First-principles data

We ran AFQMC on the volume (against r²SCAN) on calcite-type GaBO3 (R-3c) and found that its volume correction ΔV/V from AFQMC is 0.1 %.